Simulation summary

At the r2SCAN meta-GGA level, MgInBr3(010) (#62) (slab thickness = 3.9 Å) shows a surface energy per unit area of 0.1 J/m^2. At the r2SCAN meta-GGA level, the (101) surface of ScFeB2 (Pnma) (no spin) shows a surface energy per unit area of 2.3 J/m^2. At the r2SCAN meta-GGA level, the (100) surface of Sr6P3N (P21/c) shows a surface energy per unit area of 0.7 J/m^2. At the r2SCAN meta-GGA level, the (013) surface of Mg7Pt2Au2 (Imm2) shows a surface energy per unit area of 1.0 J/m^2. Experiment gives SiC (phase not stated) a mean surface energy of 2.8 J/m² (ceramic). At the r2SCAN meta-GGA level, 19H-carborundum(0001) (remark: may be polar) shows a surface energy per unit area of 4.3 J/m^2. At the r2SCAN+D4 level, the (010) surface of AuGeTe (Pmn21) shows a surface energy per unit area of 0.2 J/m^2. According to HSE06 hybrid DFT, CoPt5(010) (#65) (slab thickness = 11.6 Å) (remark: doubtful: it includes the strain energy of another functional's geometry) has a surface energy per unit area of 1.9 J/m^2. At the r2SCAN meta-GGA level, Cu6Zn6Al(110) (#42) shows a surface energy per unit area of 1.5 J/m^2. At the r2SCAN meta-GGA level, the (11-1) surface of Sr2OsTaO6 (C2/m) shows a surface energy per unit area of 1.3 J/m^2. According to r2SCAN+U+rVV10, Ni(BF4)F(130) (#85) has a surface energy per unit area of 0.7 J/m^2. At the r2SCAN meta-GGA level, Hf2Zr5B4N4(10-11) (#160) shows a surface energy per unit area of 2.6 J/m^2. According to r2SCAN+rVV10, NdCuTe2(110) (#14) has a surface energy per unit area of 0.6 J/m^2. According to r2SCAN meta-GGA, Ho3GaS6(110) (#36) (S termination above Ho) has a surface energy per unit area of 0.6 J/m^2. According to r2SCAN meta-GGA, TaCo4Be3(111) (#123) (without spin polarization) has a surface energy per unit area of 3.0 J/m^2. According to r2SCAN meta-GGA, La3Ta2N6(001) (#139) (N termination above La) has a surface energy per unit area of 1.1 J/m^2. At the DFT (PBEsol) level, Co2Pt2Cu(010) (#44) (slab thickness = 3.6 Å) shows a surface energy per unit area of 2.2 J/m^2.